[r2SCAN+U] Ba4 Co4 La2 O15 Sr2 (space group Cc, no. 9): net magnetic moment = 0.30 μB/atom
[HISS] RuCu5Al4 (space group P3m1): volume = 13.6 Å³/atom
[r2SCAN+rVV10] As1 Se3 Si1 (space group R-3, no. 148): mean Bader charge (Si) = 1.63 e, mean Bader charge (As) = 0.61 e, mean Bader charge (Se) = -0.75 e
[r2SCAN meta-GGA] C5 Si2 Ti1 V2 (space group P3m1, no. 156), (0001) in-plane biaxial strain of +0.5%: strain normal to the (0001) plane = -0.329 %
[r2SCAN meta-GGA] chalcopyrite CdSnP2 (space group I-42d): Frohlich binding (hole) = 8 meV, Frohlich binding (electron) = 4 meV
[r2SCAN meta-GGA] ordered CuIn1.5Ga4.5 (space group Immm, no. 71): mean Bader basin volume (Cu) = 15.0 Å³, mean Bader basin volume (In) = 22.3 Å³, mean Bader basin volume (Ga) = 18.1 Å³
[r2SCAN+U and HSE06] F2 Ge1 O4 V2 (space group Pnma, no. 62): electronic permittivity = 3.50, ionic permittivity = 4.77, refractive index = 1.87, birefringence = 0.037, reflectance below the gap = 0.092, electronic polarisability = 11.2 Å³ per formula unit
[r2SCAN+rVV10] Im-3m Mo(111) on R-3m Bi2Te2Se(0001): shortest distance across = 2.79 Å